- (10-11) BiPd₂Te₃ surface (P-3m1): r2SCAN+rVV10 surface energy γ 0.62 J/m^2